Calculations on YF3 (Pm-3m) with TASK yield a computed difference between the minimum direct gap and the fundamental gap with the TASK functional of 0.37 eV.